DFT results

Within r²SCAN, ScNb2Pd9 [I4/mmm] is found to have an ω_p of 3.66 eV, a root mean square (RMS) electron velocity on the Fermi surface of 4.96 ×10⁵ m/s, a resistivity–mean free path product (ρλ) of 19.5 ×10⁻¹⁶ Ω m², a min. plasma freq. of 2.90 eV, a largest intraband plasma frequency of 3.98 eV and a product of bulk resistivity and mean free path (ρ_0λ) along the optimal axis of 16.2 ×10⁻¹⁶ Ω m².

C₈H₈BF₂LiN₂O₄ [#11] was studied in r2SCAN+rVV10, where its energy above the convex hull equals 227 meV atom⁻¹, its energy of cohesion equals 5.07 eV atom⁻¹ and its density equals 1.61 g cm⁻³.

ZrIrP [#189] was studied in GGA-PBEsol (remark: doubtful), where its intrinsic resistivity at 300 K equals 393.3 μΩ cm.

Within GGA-PBEsol, CdAlSbSe [#160] is found to have a θ_D^el of 230.9 K.